Computed values

CuMn14S14I in I-4, no. 82 by hybrid DFT (HSE06) → enthalpy of formation -1.12 eV/atom